Task: estimate the r2SCAN meta-GGA result for the barium cobalt boride BaCo₁₂B₆ [R3̄m].
Answer: ωp 2.52 eV, root-mean-square Fermi velocity 2.55 ×10⁵ m/s, ρ0λ product 23.4 ×10⁻¹⁶ Ω m², smallest principal plasma frequency 2.05 eV, maximum plasma energy ħω_p 2.73 eV and ρ × λ (best axis) 21.1 ×10⁻¹⁶ Ω m²